Crystal  Symmetry  Functional  Result
SrMg2RhGa  P4/mmm  r2SCAN meta-GGA  minimum Rh–Ga interatomic distance 2.41 Å; minimum Mg–Rh interatomic distance 2.49 Å; minimum Sr–Mg interatomic distance 3.47 Å
BaCoTe2O8  C2/m  r2SCAN+U  minimum Te–O interatomic distance 1.81 Å; minimum Co–O interatomic distance 2.00 Å; minimum Ba–O interatomic distance 2.75 Å
K2CoNpO6  I4/mmm  r2SCAN+U  minimum Co–O interatomic distance 1.78 Å; minimum Np–O interatomic distance 1.85 Å; minimum K–O interatomic distance 2.84 Å
NaUSb2S6  R3  r2SCAN+rVV10  minimum Sb–S interatomic distance 2.56 Å; minimum U–S interatomic distance 2.63 Å; minimum Na–S interatomic distance 2.74 Å
CaNiSi2  Cmcm  r2SCAN meta-GGA  minimum Ni–Si interatomic distance 2.29 Å; minimum Ca–Si interatomic distance 3.04 Å
Cs2PuO3  Cmc21  r2SCAN+U  minimum Pu–O interatomic distance 2.04 Å; minimum Cs–O interatomic distance 2.98 Å
Sc2ZrZn  Imm2  r2SCAN meta-GGA  minimum Sc–Zn interatomic distance 2.79 Å; minimum Zr–Zn interatomic distance 2.84 Å
Zr4AgAuN2  Amm2  r2SCAN meta-GGA  minimum Zr–N interatomic distance 2.25 Å; minimum Ag–Au interatomic distance 2.76 Å
FeZrCl6  C2/c  r2SCAN+U+rVV10  minimum Zr–Cl interatomic distance 2.46 Å; minimum Fe–Cl interatomic distance 2.47 Å
CsSeS2  C2/c  r2SCAN+rVV10  minimum Se–S interatomic distance 2.15 Å; minimum Cs–S interatomic distance 3.49 Å
RhSe6Cl3  R-3c  r2SCAN+rVV10  minimum Rh–Se interatomic distance 2.49 Å; minimum Se–Cl interatomic distance 2.64 Å
Ba4Ir3NbO12  R-3m  r2SCAN meta-GGA  minimum Nb–O interatomic distance 1.99 Å; minimum Ir–O interatomic distance 2.03 Å; minimum Ba–O interatomic distance 2.77 Å
Co3Ga2Al  P4/mmm  r2SCAN meta-GGA  minimum Co–Ga interatomic distance 2.46 Å; minimum Co–Al interatomic distance 2.47 Å
CrCoAs2  Pmn21  r2SCAN meta-GGA  minimum Co–As interatomic distance 2.44 Å; minimum Cr–As interatomic distance 2.44 Å
Co2CrV3(PO4)6  P1  r2SCAN+U  minimum P–O interatomic distance 1.50 Å; minimum V–O interatomic distance 1.85 Å; minimum Cr–O interatomic distance 1.92 Å; minimum Co–O interatomic distance 2.12 Å
C9H9NNaO7PS  P-1  r2SCAN+rVV10  minimum P–O interatomic distance 1.51 Å; minimum C–S interatomic distance 1.74 Å; minimum Na–O interatomic distance 2.21 Å
Sr2TiRuO6  P4/mmm  r2SCAN meta-GGA  minimum Ti–O interatomic distance 1.94 Å; minimum Ru–O interatomic distance 1.96 Å; minimum Sr–O interatomic distance 2.75 Å
K3Mn2O8  R-3m  r2SCAN meta-GGA  minimum Mn–O interatomic distance 1.61 Å; minimum K–O interatomic distance 2.71 Å
Cs2PdBr2Cl2  Cmmm  r2SCAN+rVV10  minimum Pd–Cl interatomic distance 2.32 Å; minimum Pd–Br interatomic distance 2.46 Å; minimum Cs–Cl interatomic distance 3.48 Å
TiMoIr6  P-6m2  r2SCAN meta-GGA  minimum Ir–Ir interatomic distance 2.70 Å; minimum Mo–Ir interatomic distance 2.71 Å; minimum Ti–Ir interatomic distance 2.72 Å
Li2C6H4O8S2·2H2O  P-1  r2SCAN+rVV10  minimum H–O interatomic distance 0.98 Å; minimum H–C interatomic distance 1.08 Å; minimum C–O interatomic distance 1.36 Å; minimum C–C interatomic distance 1.39 Å; minimum O–S interatomic distance 1.45 Å; minimum Li–O interatomic distance 1.99 Å
PbBi2Po4  R-3m  r2SCAN+rVV10  minimum Bi–Po interatomic distance 3.16 Å; minimum Pb–Po interatomic distance 3.29 Å